DFT results

Calculations on Pm-3m LaMg(100) on I-42d MgSiAs2(101) with r2SCAN+rVV10 (remark: this method failed a lab check: work of separation) yield a work of interfacial separation of 2.22 J m-2.

Calculations on a BaMoO4(101) [I41/a]/InTaO4(010) [P2/c] stack with r2SCAN+rVV10 yield a work of interfacial separation of 0.75 J m-2, a shortest interatomic distance across the interface of 2.21 Å and an interfacial dipole shift of -1.99 eV.

With r2SCAN+rVV10, we obtain for a CuAlO2(10-10) [P63/mmc]/Ge(100) [Fd-3m] stack a work of interfacial separation of 0.68 J m-2, a shortest interatomic distance across the interface of 2.02 Å and an interfacial dipole shift of -0.31 eV.

Calculations on a NbIr(101) [P4/mmm]/TiO2(100) [P42/mnm] stack with r2SCAN+rVV10 (remark: this method failed a lab check: work of separation) yield a work of interfacial separation of 2.55 J m-2.